Q: What does r2SCAN give for TiWN3 [Imm2]?
A: The majority-minus-minority spin polarisation of the current is 0.00 %, the minimum plasma energy ħω_p over all directions is 2.32 eV, the maximum directional plasma frequency ωp,max is 4.90 eV, the ρλ figure of merit is 16.6 10⁻¹⁶ Ω m², the ρλ along the best axis is 10.7 10⁻¹⁶ Ω m² and the ρλ along the worst axis is 38.3 10⁻¹⁶ Ω m².